| crystal | symmetry | functional | result |
|---|---|---|---|
| MoWTaAs3 | Pm | SevenNet-l3i5 (machine-learned potential) | conventional cell volume (Z = 1) 101.6 Å³; volume per atom 16.94 Å³ |
| Ga2PdRhLa | P4/nmm | DFT-PBEsol | conventional cell volume 187.1 Å³; number of atoms in the cell 10 |
| In4P3Sb | Amm2 | PET-MAD-S 1.6 (machine-learned potential) | conventional cell volume 445.8 Å³; number of formula units Z 2 |
| PdTa2 | P4/nmm | PET-OMAD-S (machine-learned potential) | conventional cell volume (6 atoms) 99.78 Å³ |
| Ga3Pd12Cr | P4/mmm | DFT-r2SCAN | conventional cell volume (Z = 1) 234.7 Å³ |
| BeLiP | P4/nmm | DFT-PBE | conventional cell volume 77.90 Å³; number of atoms in the cell 6; volume per atom 12.98 Å³ |
| SmS | Fm-3m | DFT-r2SCAN | conventional cell volume 181.7 Å³; number of atoms in the cell 8; volume per atom 22.71 Å³ |
| ZnHg2Mg2S5 | R3m | DFT-HSE06 | conventional cell volume (hexagonal axes) 702.7 Å³; number of formula units Z 3 |
| AgLa2As2O | C2/m | DFT-PBEsol | conventional cell volume 518.5 Å³; number of formula units Z 4 |
| CsCl-type PdLi | Pm-3m | DFT (LDA) | conventional cell volume (2 atoms) 24.33 Å³; volume per atom 12.16 Å³ |
| Mn2FeOs2Ir | P4/mmm | DFT-r2SCAN | conventional cell volume 79.62 Å³; number of formula units Z 1 |
| SnTiS2Se2 | Pm | PBE+D3(BJ) | conventional cell volume (Z = 1) 133.7 Å³ |